Calculated properties

| formula | symmetry | case | method | result |
|---|---|---|---|---|
| Nb4Ni5Sn5 | I-4 | - | r2SCAN meta-GGA | elastic constant (C11) 228 GPa; elastic constant (C12) 88.7 GPa; elastic constant (C13) 89.7 GPa; elastic constant (C33) 247 GPa; elastic constant (C44) 71.7 GPa; elastic constant (C66) 68.2 GPa |
| AcMnIO6 | P312 | - | r2SCAN meta-GGA | electrons per atom (filled shells, I 5p) 1.4; band centre from the valence band top (filled shells, I 5p) -8.07 eV; electrons per atom (filled shells, O 2p) 4.8; band centre from the valence band top (filled shells, O 2p) -4.35 eV |
| Cs2UO2Se2 | C2/m | - | r2SCAN+rVV10 | mean on site force constant (Cs) 34 N/m; mean on site force constant (U) 589 N/m; mean on site force constant (O) 212 N/m; mean on site force constant (Se) 77 N/m |
| Au3Cu3Zn2 | Immm | - | r2SCAN meta-GGA | permittivity at 633 nm (ε1) -16; permittivity at 633 nm (ε2) 5.1 |
| Hg0.933Ru0.067S | F-43m | random alloy | r2SCAN+rVV10 | volume 25 Å³ per atom |
| AlCa4FO19Si4Ti3 | P-1 | - | r2SCAN shifted to the HSE06 gap | refractive index at long wavelengths 1.87; electronic permittivity 3.50; refractive index at 589 nm 1.91; birefringence at long wavelengths 0.121; birefringence at 589 nm 0.140; Abbe number 30 |
| Ca2GeMnO6 | P21/c | - | r2SCAN+U | elastic constant (C46) -4.3 GPa |
| RbLi2PuCl6 | R-3 | - | r2SCAN+rVV10 | sizes of spin moments (with spin-orbit coupling, Pu) 4.54 μB; net spin moment (with spin-orbit coupling) 4.86 μB per formula unit |